Computed values

LiTiAl6 in Fm-3m; r²SCAN; heat of formation -0.24 eV per atom